Calculated properties

Task: estimate the DFT-r2SCAN result for Ca2V2O7 (P-1).
Answer: bulk modulus 76 GPa

Q: What does revPBE give for Na (Im-3m)?
A: The bulk modulus is 7 GPa.
Experiment gives it a bulk modulus of 6.8 GPa (300 K).